Computed values

DFT-r2SCAN predicts that Ge→Se substitution at the NiGe(010)/Ge(001) junction interface (areal density 1.55 × 10¹⁴ cm⁻²) (remark: an idealized interface; this method failed its lab check) has a relative energy when substituting for Ge in the bulk-like region of Ge (main interface site = 0) of 1.50 eV, an energy at the substitutional site in the seventh Ge atomic layer relative to the main interface site of 1.36 eV, an energy change on moving the impurity from the main interface site to a substitutional site in the third atomic layer of Ge of 0.79 eV, a dopant energy on the Ge lattice site in the second Ge atomic layer from the interface, relative to the primary interface site of 0.19 eV, a total energy with the impurity replacing Ge in the first atomic layer of Ge minus that with it at the main interface site of 0.26 eV and an impurity energy on the Ge sublattice in the first atomic plane of NiGe, referenced to the principal interfacial site of 0.00 eV.